Crystal & Space group & Method & Result \\
\hline
MnSc2Se4 & Fd-3m & r2SCAN+rVV10 & cell volume (Z = 8) 1357 Å³ \\
Ti3Pt2Ga & P4/mmm & optB88-vdW & volume of the conventional unit cell (6 atoms) 93.60 Å³ \\
Ge4P2BrI & Cm & PET-MAD-S 1.6 (machine-learned potential) & volume of the unit cell 377.5 Å³; number of formula units Z 2 \\
Mo4Cr & P-1 & PBEsol & unit cell volume 72.81 Å³; number of atoms in the cell 5 \\